Calculated properties

Ca2 Cu1 F2 O2 in I4/mmm was studied in r²SCAN, where its theoretical minimum vertical gap between the valence and conduction bands equals 1.27 eV.